Simulation summary

| Formula | Symmetry | System | Method | Result |
|---|---|---|---|---|
| ordered MgSiAs1.5P0.5 | No. 5 | - | r²SCAN | K0 70 GPa |
| Y3Mg3IrCuAl | No. 174 | - | PBEsol+SOC | electron–phonon coupling constant λ 0.43; relative contribution of the three lowest phonon branches to λ 30 %; SC transition temperature (Tc) 0.36 K; Tc (anisotropic) 0.43 K; McMillan Tc 0.44 K; Tc^AD 0.45 K |
| AgMgGaSe3 | No. 8 | - | r2SCAN+rVV10 shifted to the HSE06 gap | computed optical absorption onset relative to Eg 0.19 eV; threshold energy for direct absorption of 10 per micrometer 3.18 eV; α at 589 nm (direct transitions only) 4.0 per μm; maximum theoretical PV efficiency for a 0.5-micrometer-thick absorber (direct absorption only) 26.1 % |
| Sc4COS2 | P2/m | - | r²SCAN | ε2 at 3 eV excluding the intraband (Drude) term 5.0; ε2 at 5 eV excluding the intraband (Drude) term 6.1 |
| Pa2OF8 | No. 12 | - | r²SCAN | energy spacing of the two uppermost valence bands 0.05 eV |
| Mo2AlN | No. 194 | +2% biaxial strain parallel to (11-20) | PBEsol | D(E) averaged from about 0.2 eV below to about 0.2 eV above EF 0.663 states/eV per atom; elastic strain energy 8.405 meV atom⁻¹; mean in-plane normal stress in the tension-positive convention 6.687 GPa |
| SbAs2 | No. 12 | - | r2SCAN+rVV10 | wavelength of the reflectance dip 570 nm; reflectivity at the dip wavelength 37 % |
| TiNiCuAl | F-43m | at 8 GPa | PET-OMAD-S (machine-learned potential) | wavenumber of the lowest-lying optical phonon at the Brillouin zone centre (negative if imaginary) 142.4 cm-1 |